Calculated properties

Compound & Symmetry & Method & Volumetric mass density [g cm⁻³] & Energy above the lowest-energy combination of other phases [meV atom⁻¹] & Cohesion energy [eV per atom] & D(EF) [per eV per atom] \\
\hline
LaAu & #62 & r²SCAN & 10.10 & -75 & 4.57 & 0.72 \\